Formula, Symmetry, Method, Result
tetragonal WRu3 intermetallic, I4/mmm, r2SCAN+SOC, cell volume 112.9 Å³; number of formula units Z 2
orthorhombic SrMn3HfN5 (strontium manganese hafnium nitride), Cmc2_1, r2SCAN meta-GGA, cell volume (40 atoms) 500.4 Å³
Ru4Ni, Immm, PET-OMat-S (machine-learned potential), cell volume 132.9 Å³; number of formula units Z 2
tetragonal CsNaSiF6, P4/nmm, r2SCAN meta-GGA, cell volume (Z = 2) 301.3 Å³
monoclinic Cd3HgSb4AsP3, Cm, HSE06 hybrid DFT, cell volume 578.7 Å³; number of formula units Z 2
trigonal Sr3OSe2, P-3m1, DFT-LDA, cell volume (6 atoms) 144.7 Å³
trigonal NiCo2SiGe, P3m1, DFT (PBEsol), cell volume (Z = 1) 59.76 Å³
trigonal Ga2NP, P3m1, DFT (PBEsol), cell volume (4 atoms) 62.06 Å³